DFT results

Formula & Space group & System & Method & Remark & (−1/+1) charge transition level above the VBM [eV] & (−1/+1) charge transition level below the CBM [eV] \\
\hline
hexagonal SrAs & P$\bar{6}$2m, hexagonal & interstitial hydrogen ($\mathrm{H_{i}}$) & HSE06 & further charges may be stable & 0.08 & 0.57 \\